Ru<sub>2</sub>RhPt [P4mm, No. 99], (110) surface plane, 5.7 Å thick; DFT-r2SCAN; specific surface energy: 2.8 J/m2
Mn<sub>5</sub>Co<sub>6</sub>Ge [P-3m1, No. 164], (11-21) surface plane; DFT-r2SCAN; specific surface energy: 2.4 J/m2
CsRb<sub>2</sub>TlAt<sub>4</sub> [P4/mmm, No. 123], (103) surface plane; r2SCAN+rVV10; specific surface energy: 0.2 J/m2
FePO<sub>4</sub>-II, (111) surface plane, terminated by half a layer of Fe over O; r2SCAN+U; specific surface energy: 0.9 J/m2
Rh<sub>3</sub>BSn [P4/mbm, No. 127], (101) surface plane, 10.2 Å thick; DFT-HSE06 (remark: doubtful: it includes the strain energy of another functional's geometry); specific surface energy: 2.1 J/m2
Nb<sub>5</sub>Te<sub>4</sub> [I4/m, No. 87], (100) surface plane; DFT-PBEsol; specific surface energy: 0.6 J/m2
Na<sub>13</sub>Pb<sub>2</sub> [P-1, No. 2], (011) surface plane; DFT-r2SCAN; specific surface energy: 0.2 J/m2
Bi<sub>2</sub>Se [P-3m1, No. 164], (01-11) surface plane, terminated by Se over Bi; r2SCAN+rVV10; specific surface energy: 0.5 J/m2
CsHgAlTe3 [P21/c], (110) surface; DFT-r2SCAN; specific surface energy: 0.1 J/m2
Ca<sub>3</sub>CdO<sub>4</sub> [Imm2, No. 44], (100) surface plane; DFT-r2SCAN; specific surface energy: 0.9 J/m2
Na<sub>2</sub>TlVO<sub>4</sub> [I-42m, No. 121], (101) surface plane, same orientation, cut at a different position; DFT-r2SCAN (remark: may be polar); specific surface energy: 0.6 J/m2
C14 TiZn<sub>2</sub> [P6<sub>3</sub>/mmc, No. 194], (20-23) surface plane; DFT-PBEsol; specific surface energy: 1.9 J/m2